DFT results

Within G0W0 with spin-orbit coupling, Cs2Mg3SnP4 [Ibam] is found to have a calculated E_gap of 2.7 eV. Within r2SCAN+U shifted to the HSE06 gap, AgFeGe2O6 [C2/c] is found to have an optical absorption edge at 1 μm⁻¹ (direct transitions only) of 3.57 eV, a calculated E_onset − Eg of 0.07 eV, an optical absorption edge at 10 μm⁻¹ (direct transitions only) of 4.54 eV, an optical absorption coefficient for vertical transitions at a wavelength of 589 nm of 0.00 per μm and an ideal solar cell efficiency η (thickness L = 0.5 μm, direct absorption) of 1.0 %.